Q: What does hybrid DFT (HSE06) give for interstitial Cu in Si5O(PO4)6 (R-3) (remark: further charges may be stable)?
A: The transition level above valence band (+2/+1) is 0.66 eV, the transition level below conduction band (+2/+1) is 7.19 eV, the transition level above valence band (+1/-1) is 5.31 eV and the transition level below conduction band (+1/-1) is 2.54 eV.

Task: estimate the r2SCAN with HSE06 band edges result for the point defect N_Se in GaZn₂AgSe₄ (I4̄2m, No. 121) (remark: further charges may be stable).
Answer: transition level above valence band (0/-1) 0.25 eV and transition level below conduction band (0/-1) 1.58 eV